Simulation summary

Q: What does DFT-r2SCAN give for CuAu5 [P4/mmm]?
A: The energy of formation is -0.02 eV/atom.

Task: estimate the r2SCAN+rVV10 result for CuC6H8O4·2H2O [P-1].
Answer: electron mass (at 30° from the normal to the ac plane) 4.5 m_e, electron mass (at 9° from [011]) 8.1 m_e and electron mass (at 3° from the normal to the bc plane) 22 m_e